HISS run on orthorhombic ZrNbFe2P2 (#31) finished: unit-cell volume = 153.3 Å³, number of atoms in the cell = 12
GAM run on tetragonal RuSn2 (#140) finished: unit-cell volume (12 atoms) = 236.8 Å³
r²SCAN run on orthorhombic K2PtI3Br (#38) finished: volume of the unit cell = 561.9 Å³, number of atoms in the cell = 14, volume per atom = 40.13 Å³
GGA-PBEsol run on orthorhombic Ti3Mn (#71) finished: unit cell volume (Z = 2) = 117.5 Å³
LDA run on orthorhombic ZnCdHg2SeTe3 (#25) finished: volume of the conventional unit cell = 244.0 Å³, number of formula units Z = 1, volume per atom = 30.50 Å³
r²SCAN run on Mg2SnGe3O6 (Cm) finished: unit cell volume (24 atoms) = 359.4 Å³
r²SCAN run on orthorhombic silver gallium sulfide (#31) finished: volume of the conventional unit cell = 174.5 Å³, number of atoms in the cell = 8, volume per atom = 21.81 Å³
r²SCAN run on SrLaAgS3 (C2/m) finished: unit cell volume (Z = 4) = 603.6 Å³
r²SCAN run on orthorhombic LiLa4RhO8 (#65) finished: unit cell volume = 410.5 Å³, number of formula units Z = 2
GGA-PBEsol run on monoclinic ordered ThSi0.75Ge0.25Se (#12) finished: unit cell volume (24 atoms) = 549.9 Å³
LDA run on orthorhombic SnPb3SSe2Te (#47) finished: cell volume V (8 atoms) = 217.7 Å³
MS1 run on CaMgAu2Ga (F222) finished: volume of the conventional unit cell = 419.8 Å³, number of formula units Z = 4, volume per atom = 20.99 Å³
PET-OMat-S (machine-learned potential) run on orthorhombic ordered PbTe0.5S0.5 (#69) finished: cell volume V (32 atoms) = 953.3 Å³
r²SCAN run on tetragonal Ba4CaGe (#129) finished: cell volume = 592.9 Å³, number of formula units Z = 2, volume per atom = 49.41 Å³
GGA-PBEsol run on orthorhombic Ta3NbNi2 (#42) finished: unit-cell volume = 365.4 Å³, number of formula units Z = 4
LDA run on InAl3N4 (P3m1) finished: cell volume (8 atoms) = 91.30 Å³
MACE-MPA-0+D3(BJ) (machine-learned potential) run on vacancy-ordered double perovskite Rb2TeBr6 (Fm-3m) finished: unit cell volume = 1267 Å³, number of formula units Z = 4, volume per atom = 35.19 Å³
vdW-DF3-opt2 run on fluorite-type lanthanum dihydride (#225) finished: volume of the unit cell (12 atoms) = 178.1 Å³
PET-MAD-S 1.6 (machine-learned potential) run on Zn2SeTe (P-4m2) finished: volume of the unit cell (4 atoms) = 102.2 Å³
r²SCAN+D3(BJ)-ATM run on trigonal BaZrP2O8 (#164) finished: cell volume = 179.9 Å³, number of formula units Z = 1
GGA-PBE run on hexagonal NbAu2 (#191) finished: volume of the unit cell = 52.62 Å³, number of atoms in the cell = 3
PET-OMAD-S (machine-learned potential) run on hexagonal tin (#194) finished: volume of the conventional unit cell = 278.3 Å³, number of atoms in the cell = 8
r²SCAN+rVV10 run on cubic UNi4Al (#216) finished: unit-cell volume = 313.6 Å³, number of atoms in the cell = 24, volume per atom = 13.07 Å³
r²SCAN run on tetragonal MoRh3Ga2 (#123) finished: cell volume = 82.99 Å³, number of atoms in the cell = 6